According to r2SCAN, orthorhombic CuZnGa (space group #62) has a maximum ρλ over the transport axes of 12.6 ×10⁻¹⁶ Ω m².
At the PBEsol level, RhAl3 (space group P4/nmm) (remark: without LO-TO splitting) shows a highest Γ-point phonon frequency of 360 cm^-1.
At the HSE06 + spin-orbit coupling level, electrons in orthorhombic lead zirconium oxide (space group #62) shows a Seebeck coefficient (1e+18 cm⁻³ doping, 900 K) of -581 μV K⁻¹, a Seebeck coefficient (1e+19 cm⁻³ doping, 900 K) of -386 μV K⁻¹, a Seebeck coefficient (1e+20 cm⁻³ doping, 900 K) of -214 μV K⁻¹ and a Seebeck coefficient (1e+21 cm⁻³ doping, 900 K) of -101 μV K⁻¹.
At the r2SCAN+rVV10 with dielectric-dependent hybrid r2SCAN band edges level, cubic Si(110)/cubic CuBr(110) (remark: this method missed its lab check) shows a VBO (Si − CuBr) of 0.43 eV and a CBO (Si − CuBr) of -1.13 eV.
At the r2SCAN level, the (110) surface of Sr2ThO4 (space group Pbam) shows a surface energy per unit area of 1.00 J/m².
At the HSE06 level, monoclinic Li$_{3}$CuNp$_{2}$S$_{6}$ (space group #12) shows a theoretical lowest direct bandgap of 1.73 eV.
According to r2SCAN, a neutral copper vacancy in tetragonal LaCu$_{4}$GeP$_{2}$ (space group #129) (Cu-rich limit) has an unrelaxed formation energy E$_{f}$ of 0.29 eV and a total magnetic moment change ΔM of 0.0 μB.
At the r2SCAN level, tetragonal CaYPt$_{4}$Si$_{4}$ (space group #99) shows a Drude plasma energy ħΩ_p of 4.72 eV, a √⟨v_F²⟩ of 5.90 ×10⁵ m/s, a product of resistivity and mean free path of 13.5 ×10⁻¹⁶ Ω m², a min. plasma freq. of 2.30 eV, an ω$_{p}$,max of 5.55 eV and an electrical resistivity times electron mean free path (ρ·λ) for transport along the best axis of 9.75 ×10⁻¹⁶ Ω m².
According to r2SCAN, tetragonal Y$_{5}$PdCu$_{4}$ (space group #123) has a lattice parameter a of 3.487 Å, a length of lattice vector c of 17.18 Å, a density of 6.397 g/cm³, an average nearest-neighbor distance of 3.000 Å and a shortest interatomic contact of 2.995 Å.
According to r2SCAN, rhombohedral Zn$_{7}$Ga$_{12}$Al (space group #148) has a Zn 3d orbital occupancy per atom of 9.9, an E$_{F}$-referenced center of mass of the occupied Zn 3d partial DOS of -7.86 eV, a Ga 4s orbital occupancy per atom of 1.3, an E$_{F}$-referenced center of mass of the occupied Ga 4s partial DOS of -5.90 eV, a Ga 4p orbital occupancy per atom of 2.2 and an E$_{F}$-referenced center of mass of the occupied Ga 4p partial DOS of -4.01 eV.
According to r2SCAN, a (102) slab of orthorhombic CaTiNiPtBi$_{2}$ (space group #24) (NM calculation) has a surface energy per unit area of 1.05 J/m².
According to r2SCAN+rVV10, monoclinic C$_{4}$H$_{12}$GaNO (space group #14) has a theoretical lowest direct bandgap of 4.89 eV.
At the HSE06 level, monoclinic SrCaAl$_{2}$Si$_{2}$O$_{8}$F$_{2}$ (space group #5) (-1.5% equibiaxial strain in (010)) shows a theoretical E$_{g}$^dir of 7.303 eV.
At the r2SCAN+rVV10 level, a-Si$_{57}$H$_{43}$ (mass density 1.769 g cm⁻³) (remark: a learned potential made the glass) shows a constant-volume specific heat (harmonic approximation, 100 K) of 0.348 J/g·K, a constant-volume specific heat (harmonic approximation, 150 K) of 0.534 J/g·K, a constant-volume specific heat (harmonic approximation, 200 K) of 0.696 J/g·K, a constant-volume specific heat (harmonic approximation, 250 K) of 0.826 J/g·K, a constant-volume specific heat (harmonic approximation, 300 K) of 0.925 J/g·K and a constant-volume specific heat (harmonic approximation, 400 K) of 1.06 J/g·K.
At the r2SCAN+rVV10 level, rhombohedral K$_{4}$CeY$_{3}$Te$_{8}$ (space group #166) shows an energy above the convex hull of 3 meV per atom, a cohesive energy of 4.23 eV per atom and a density of 4.61 g/cm³.
According to PBEsol, tetragonal Fe$_{2}$AgMg$_{3}$ (space group #123) has a magnetic moment per atom of 0.75 μB per atom.